First-principles data

Q: What does r2SCANh give for LiLa8Ag7O16 in P-1?
A: The unit cell volume (32 atoms) is 613.4 Å³.

Task: estimate the PET-OMAD-S+D3(BJ) (machine-learned potential) result for inverse perovskite Sr₃NSb.
Answer: unit cell volume (5 atoms) 128.9 Å³ and volume per atom 25.79 Å³

Q: What does r2SCAN meta-GGA give for La2 Sn3 in P-1, no. 2?
A: The cell volume is 605.0 Å³ and the number of formula units Z is 4.

Q: What does PET-OMat-S (machine-learned potential) give for MgMnO2 in C2/m?
A: The volume of the unit cell is 84.49 Å³, the number of formula units Z is 2 and the volume per atom is 10.56 Å³.